* Ca8PtN4 (space group F-43m): DFT-r2SCAN modulus of rigidity (G) 11.4 GPa, elastic modulus (E) 31.9 GPa, negative ratio of transverse to axial strain 0.40, calculated density 3.24 g/cm³, bulk modulus B 52.9 GPa, elastic anisotropy index Aᵁ 1.4
* KNaAu2S2 (space group Amm2): DFT-PBEsol softest optical mode frequency at q = 0 (negative if unstable) 41.05 cm⁻¹, one-third of the trace of the high-frequency dielectric tensor 5.293, directionally averaged long-wavelength refractive index 2.300
* BeTe(110)/InGaP2(100) [zincblende (110)] heterojunction, coincidence cell 2: r2SCAN+rVV10 with HSE06 band edges (remark: not checked against measurements) band offset VBM(film) − VBM(substrate) 0.09 eV, band offset CBM(film) − CBM(substrate) 0.69 eV
* beta-CuI (01-11) (space group P-3m1), top layer Cu, then I, from the bulk band edges: DFT-HSE06 valence band maximum below the vacuum level 5.81 eV; vs expt.: CuI (F-43m): surface ionisation energy = 6 eV (photoemission threshold)
* Sc12Fe6Sn (space group Im-3): DFT-r2SCAN number of electrons in occupied 3d states per Sc atom 1.9, occupied Sc 3d band centre relative to EF -1.44 eV, number of electrons in occupied 3d states per Fe atom 6.9, occupied Fe 3d band centre relative to EF -2.27 eV, number of electrons in occupied 5s states per Sn atom 1.4, occupied Sn 5s band centre relative to EF -7.86 eV
* WNiB2 (space group Pnma): DFT-r2SCAN ρ(300 K) 25.3 μΩ cm
* SrAg2SiS4 (space group I222): DFT-r2SCAN softest optical mode frequency at q = 0 (negative if unstable) 45.98 cm⁻¹
* 2H-MoS2, W–P defect pair (W_{Mo}–P_{S}): DFT-HSE06 (remark: shallow levels aren't counted) energetically favoured charge state throughout the gap -1 e